Simulation summary

With r²SCAN, we obtain for the (110) surface of Co2C (Pnnm) a work function of 4.08 eV.
Calculations on a (001)-oriented Ni2Pd4Cu3In3 surface (P4/mmm) with r²SCAN yield a work function of 3.92 eV.
With GGA-PBEsol, we obtain for a (0001)-oriented Fe2Al surface (P-3m1) (5.1 Å film) a work function of 4.54 eV.
Calculations on a (130)-oriented Sn4S5 surface (I4/m) with r2SCAN+rVV10 yield a work function of 4.86 eV.
Calculations on a (110)-oriented pyrite iron(II) disulfide surface (Pa-3) (terminated by S over Fe2S2) with r²SCAN yield a work function of 5.24 eV.
Calculations on the (130) surface of V2MnSi6 (C222) with r²SCAN yield a work function of 4.31 eV.
With optB88-vdW, we obtain for a (110)-oriented rock-salt gallium(III) nitride surface (Fm-3m) (10.5 Å film) a work function of 4.88 eV. Measurements on GaN (P63mc) find a work function of 4.1 eV.
Calculations on a (10-10)-oriented Zr3PtCu2Al3 surface (P-62m) (17.0 Å film) with r²SCAN yield a work function of 3.26 eV.
Calculations on a (001)-oriented CaIr2Ge2 surface (I4/mmm) (terminated by a half layer of Ca over Ge) with r²SCAN yield a work function of 2.27 eV.
With HSE, we obtain for a (111)-oriented MnIr3 surface (Pm-3m) (4.4 Å film) a work function of 4.87 eV.
With HSE, we obtain for a (10-11)-oriented Ta5Nb2Ni6 surface (R-3m) (4.2 Å film) a work function of 4.26 eV.
With r²SCAN, we obtain for a (110)-oriented Sc5Ga3 surface (C2/m) (terminated by 2 Sc over Sc) a work function of 3.29 eV.
Calculations on a (011)-oriented CoNi2 surface (Immm) (terminated by a half layer of Co over Ni) with r²SCAN yield a work function of 4.50 eV.
With r²SCAN, we obtain for a (210)-oriented FeNiSi surface (Pnma) a work function of 4.89 eV.
With r²SCAN, we obtain for the (001) surface of LaRuBN (P4/nmm) (ending in N over La) a work function of 2.07 eV.
With r²SCAN, we obtain for the (0001) surface of K3TlTi2Nb2Te8 (P-3m1) a work function of 3.01 eV.
Calculations on a (110)-oriented FeNi3P2 surface (C2/c) (13.5 Å film) with HSE12s yield a work function of 4.62 eV.
With GGA-PBEsol, we obtain for a (100)-oriented Y3RuGe2 surface (Pnma) a work function of 3.39 eV.
With r²SCAN, we obtain for a (10-10)-oriented TmAgSi surface (P-62m) (terminated by a half layer of TmAgSi over Ag) a work function of 3.73 eV.
With r²SCAN, we obtain for a (20-1)-oriented Zr2Ni6Cu surface (C2/m) (no spin) a work function of 4.18 eV.
Calculations on a (001)-oriented Y6MgIn5 surface (Cmmm) (terminated by a half layer of MgIn2 over 3 Y) with r²SCAN yield a work function of 3.77 eV.
Calculations on the (110) surface of ZrTe4 (P4/mcc) with r2SCAN+rVV10 yield a work function of 4.60 eV.
Calculations on the (0001) surface of TbAuIn (P-62m) (ending in Tb3Au over Au2In3) with r²SCAN yield a work function of 3.11 eV.
With r2SCAN+rVV10, we obtain for a (101)-oriented SrPd2Bi2 surface (P4/nmm) (terminated by Sr over PdBi) a work function of 3.26 eV.